First-principles data

formula  space group  system  functional  theoretical Eg (direct) [eV]
rock-salt MgS  Fm-3m  -  GW (G0W0 from PBE)  5.232
Y2O2S  P-3m1  at the lattice parameters of La2O2S  RPBE  2.660